Compound; Symmetry; Method; Result
Pr₂CoZrO₆; Fm3̄m, #225; MACE-MPA-0 (machine-learned potential); cell volume (40 atoms) 521.3 Å³
α-NaFeO2-type potassium bismuth sulfide; -; PW91; cell volume (hexagonal axes, Z = 3) 333.1 Å³
Hf₄ZrN₄; I4/m, #87; r2SCAN; cell volume (18 atoms) 233.6 Å³
CaAg2; C2/m; r2SCAN; "cell volume 276.1 Å³; number of formula units Z 4"